Computed values

crystal & space group & functional & E$_{g}$ (r2SCANh) [eV] & difference between the direct and fundamental band gaps (r2SCANh) [eV] \\
\hline
MnFePo$_{2}$ & Pccm, No. 49 & r2SCANh & 1.26 & 0.03 \\